DFT results

r2SCAN predicts that Ca2NF (Fd-3m) has a Fröhlich effective mass for holes of 6.8 m₀ and a Fröhlich-model mass m* of conduction electrons of 0.49 m₀.
r2SCAN predicts that monoclinic Ag₂In₂Te₃S (C2) has a Fröhlich effective mass for holes of 0.34 m₀ and a Fröhlich-model mass m* of conduction electrons of 0.081 m₀.